First-principles data

La10MgTi7O30 in P3 by G0W0 from r2SCAN, with spin-orbit coupling where it matters, at 300 K → n-type DOS effective mass m$_{d}$* at the G₀W₀ level 3.16 m_e